RbNdSe2 [R-3m]; r2SCAN+rVV10 (remark: 4f levels left out); energy above the convex hull: 0.0 meV per atom; mass per unit volume: 5.00 g/cm³
ordered BaSe0.5Te0.5 [P4/nmm]; HSE06; mass per unit volume: 4.305 g/cm³; nearest-neighbor distance averaged over all atoms: 3.162 Å; length of lattice vector a: 5.703 Å; c: 11.41 Å; average of the 5 shortest interatomic distances from the Se site: 3.090 Å
ordered CdSe0.8Te0.2 [I4/mmm]; HSE06; V/N: 24.1 Å3/atom
LiNiN [Pmc2_1], compare: mixture; RPBE against the same mixture; energy above the competing-phase mixture (RPBE): 219 meV per atom